Simulation summary

When rhombohedral calcium subnitride (#166) is calculated with r²SCAN+rVV10, the T_vis of a 10 nm film is 68 %, the energy width ΔE of the hyperbolic window is 1.01 eV and the interband ε_2 averaged over 800–2500 nm is 0.00.
We ran r²SCAN on BaNbTeO6 (P-31c) and found that its T_vis of a 10 nm film is 76 %, its energy width ΔE of the hyperbolic window is 0.57 eV and its interband ε_2 averaged over 800–2500 nm is 0.03.
We ran r²SCAN on SrSnSe2F (P4/nmm) and found that its T_vis of a 10 nm film is 72 %, its energy width ΔE of the hyperbolic window is 0.99 eV and its interband ε_2 averaged over 800–2500 nm is 1.3.
We ran r²SCAN on BaYZn2Ge2 (P63/mmc) and found that its T_vis of a 10 nm film is 33 %, its energy width ΔE of the hyperbolic window is 0.07 eV and its interband ε_2 averaged over 800–2500 nm is 9.1.
When orthorhombic As₂K₂NaSn (#72) is calculated with r²SCAN+rVV10, the T_vis of a 10 nm film is 52 %, the energy width ΔE of the hyperbolic window is 0.29 eV and the interband ε_2 averaged over 800–2500 nm is 2.4.
We ran r²SCAN on rhombohedral Hf₄N₈NbSc₃ (#166) and found that its T_vis of a 10 nm film is 69 %, its energy width ΔE of the hyperbolic window is 0.00 eV and its interband ε_2 averaged over 800–2500 nm is 40.
When hexagonal Ge₂Rh₃Sr (#191) is calculated with r²SCAN, the T_vis of a 10 nm film is 30 %, the energy width ΔE of the hyperbolic window is 0.00 eV and the interband ε_2 averaged over 800–2500 nm is 18.
When K4PdO4 (I4/m) is calculated with r²SCAN, the T_vis of a 10 nm film is 85 %, the energy width ΔE of the hyperbolic window is 0.49 eV and the interband ε_2 averaged over 800–2500 nm is 3.6.
When orthorhombic PdYZn₂ (#63) is calculated with r²SCAN, the T_vis of a 10 nm film is 31 %, the energy width ΔE of the hyperbolic window is 0.00 eV and the interband ε_2 averaged over 800–2500 nm is 40.
When orthorhombic Ga₃PtSr₂ (#25) is calculated with r²SCAN, the T_vis of a 10 nm film is 42 %, the energy width ΔE of the hyperbolic window is 0.11 eV and the interband ε_2 averaged over 800–2500 nm is 27.
When trigonal NbO₆SrTe (#163) is calculated with r²SCAN, the T_vis of a 10 nm film is 79 %, the energy width ΔE of the hyperbolic window is 0.35 eV and the interband ε_2 averaged over 800–2500 nm is 0.19.
When monoclinic Hf₂N₄TiZr (#10) is calculated with r²SCAN, the T_vis of a 10 nm film is 58 %, the energy width ΔE of the hyperbolic window is 0.00 eV and the interband ε_2 averaged over 800–2500 nm is 21.
When orthorhombic Bi₂In₂K₃ (#71) is calculated with r²SCAN+rVV10, the T_vis of a 10 nm film is 44 %, the energy width ΔE of the hyperbolic window is 0.61 eV and the interband ε_2 averaged over 800–2500 nm is 4.7.
We ran r²SCAN+rVV10 on monoclinic La₅Se₇ (#12) and found that its T_vis of a 10 nm film is 80 %, its energy width ΔE of the hyperbolic window is 0.34 eV and its interband ε_2 averaged over 800–2500 nm is 2.9.
When rhombohedral HfN₈Sc₄Zr₃ (#166) is calculated with r²SCAN, the T_vis of a 10 nm film is 90 %, the energy width ΔE of the hyperbolic window is 0.00 eV and the interband ε_2 averaged over 800–2500 nm is 1.5.
When tetragonal Ca₄PSi (#123) is calculated with r²SCAN, the T_vis of a 10 nm film is 54 %, the energy width ΔE of the hyperbolic window is 0.00 eV and the interband ε_2 averaged over 800–2500 nm is 0.39.
We ran r²SCAN on hexagonal AuBaIn (#187) and found that its T_vis of a 10 nm film is 47 %, its energy width ΔE of the hyperbolic window is 0.00 eV and its interband ε_2 averaged over 800–2500 nm is 27.
When hexagonal N₂SSc₃ (#194) is calculated with r²SCAN, the T_vis of a 10 nm film is 79 %, the energy width ΔE of the hyperbolic window is 0.68 eV and the interband ε_2 averaged over 800–2500 nm is 9.7.